Computed values

Sc₂InAl (Pmmm) was studied in r2SCAN, where its net spin moment equals 0.00 Bohr magnetons per atom. Within r2SCAN, Rb6IrF12 (R-3) is found to have a net spin moment of 0.16 Bohr magnetons per atom. LiAg₂VO₄ (Pmn2₁) was studied in r2SCAN, where its net spin moment equals 0.00 Bohr magnetons per atom. PdSe (P4₂/m) was studied in r2SCANh, where its net spin moment equals 0.00 Bohr magnetons per atom. Within optB88-vdW, CrMn₂Ni (P4/mmm) (+0.75% uniaxial strain along [100]) (remark: doubtful) is found to have a net spin moment of 1.18 Bohr magnetons per atom. Within r2SCAN, V₄GaAl₄ (I4/mmm) is found to have a net spin moment of 0.00 Bohr magnetons per atom. Within r2SCAN+U, Mg14ZnCrO16 (Pmmm) is found to have a net spin moment of 0.12 Bohr magnetons per atom. Within TM, FeCoPtAu₅ (Pmm2) is found to have a net spin moment of 0.64 Bohr magnetons per atom. HfCoPdIn (P4/nmm) was studied in BEEF-vdW (remark: doubtful), where its net spin moment equals 0.18 Bohr magnetons per atom. Cs4Ag21Cd12 (P-3) was studied in r2SCAN+rVV10 (remark: the magnetic order is undecided), where its net spin moment equals 0.02 Bohr magnetons per atom. Within r2SCAN, Y6Mg5Sn (Cmmm) is found to have a net spin moment of 0.00 Bohr magnetons per atom. Within PBEsol, UFe₂P₂ (P4/nmm) (+1.5% biaxial strain in the (001) plane) is found to have a net spin moment of 0.05 Bohr magnetons per atom.